Computed values

r²SCAN+rVV10 run on BiNiO2F (space group #74) finished: net magnetic moment = 0.00 μB per formula unit